Q: What does r2SCAN+rVV10 and r2SCAN give for In2Mg3Se6 (R3, no. 146)?
A: The longitudinal e_max is 0.36 C/m2, the largest longitudinal piezoelectric charge coefficient is 8.6 pC/N, the max. piezo charge constant d (shear mode) is 13.3 pC/N, the absolute hydrostatic piezoelectric constant dh is 1.7 pC/N, the maximum longitudinal piezoelectric voltage coefficient is 95.4 mV m/N and the largest squared thickness coupling factor is 2.3 %.

Task: estimate the DFT (r2SCAN) result for matlockite (PbClF) (P4/nmm).
Answer: static dielectric constant ε0 44.8